First-principles data

When Cu₃HRh (space group P6₃mc) is calculated with r2SCAN meta-GGA, the mean atomic volume is 10.2 Å³/atom.

We ran r2SCAN meta-GGA on Cu₃O₆Pd (space group P2/m) and found that its mean atomic volume is 10.1 Å³/atom.

We ran r2SCAN meta-GGA on Al₄Co₃ (space group R3̄m) and found that its mean atomic volume is 12.7 Å³/atom.

We ran r2SCAN meta-GGA on YMgFe2 (space group P4/nmm) and found that its mean atomic volume is 19.6 Å³/atom.